{"formula": "CoTh3Te2", "sg": "C2/m", "xc": "r2SCAN", "bulk modulus [GPa]": 68}
{"formula": "trigonal PtNaRbC2", "sg": "P3m1", "xc": "PET-MAD-S 1.6 (machine-learned potential)", "bulk modulus [GPa]": 43}
{"formula": "hexagonal MoZnN2", "sg": "P6_3/mmc", "xc": "PET-MAD-S 1.6 (machine-learned potential)", "bulk modulus [GPa]": 279}
{"formula": "rhombohedral potassium hexafluororuthenate(V)", "sg": "R-3m", "xc": "r2SCAN", "bulk modulus [GPa]": 22}
{"formula": "hexagonal Ag2MgLa", "sg": "P6_3/mmc", "xc": "r2SCAN", "bulk modulus [GPa]": 60}
{"formula": "cubic PdMoTa2", "sg": "Fm-3m", "xc": "LDA", "bulk modulus [GPa]": 249}
{"formula": "trigonal Ag2ErLaSi2", "sg": "P-3m1", "xc": "PET-OMat-S (machine-learned potential)", "bulk modulus [GPa]": 80}
{"formula": "tetragonal NiPbNa2O4", "sg": "P4_122", "xc": "r²SCAN+U", "bulk modulus [GPa]": 111}
{"formula": "trigonal BaGeIrO6", "sg": "P312", "xc": "r2SCAN", "bulk modulus [GPa]": 106}
{"formula": "monoclinic Sn3Ag2Se8", "sg": "C2/m", "xc": "r²SCAN+rVV10", "bulk modulus [GPa]": 50}
{"formula": "tetragonal Cu2SiO4", "sg": "P4_2/nnm", "xc": "r²SCAN+U+rVV10", "bulk modulus [GPa]": 118}
{"formula": "La2Ni4SnGe3", "sg": "P-4m2", "xc": "r2SCAN", "bulk modulus [GPa]": 116}
{"formula": "Au7Cu", "sg": "Fmmm", "xc": "r2SCAN", "bulk modulus [GPa]": 154}
{"formula": "orthorhombic SnAu5Mg6", "sg": "Immm", "xc": "r2SCAN", "bulk modulus [GPa]": 83}
{"formula": "TmHg", "sg": "Pm-3m", "xc": "r2SCAN", "bulk modulus [GPa]": 80}
{"formula": "cubic Ag6O12S", "sg": "F-43m", "xc": "r2SCAN", "bulk modulus [GPa]": 124}
{"formula": "Sc4AuC2S", "sg": "P-6m2", "xc": "r2SCAN", "bulk modulus [GPa]": 121}
{"formula": "cubic PbCdLi2", "sg": "F-43m", "xc": "r2SCAN", "bulk modulus [GPa]": 36}
{"formula": "cubic Pt3Ta", "sg": "Pm-3m", "xc": "rev-vdW-DF2", "bulk modulus [GPa]": 275}
{"formula": "trigonal Ni2ZrLaAs2", "sg": "P-3m1", "xc": "r2SCAN", "bulk modulus [GPa]": 129}
{"formula": "tetragonal V4SrK2O12", "sg": "P4/nbm", "xc": "r2SCAN", "bulk modulus [GPa]": 44}
{"formula": "monoclinic Rh3GaO6", "sg": "P2/m", "xc": "r2SCAN", "bulk modulus [GPa]": 229}
{"formula": "monoclinic MoTiGdNaO6", "sg": "P2_1", "xc": "r²SCAN+U", "bulk modulus [GPa]": 174}
{"formula": "cubic AlZnAuSc", "sg": "F-43m", "xc": "PET-OMAD-S (machine-learned potential)", "bulk modulus [GPa]": 104}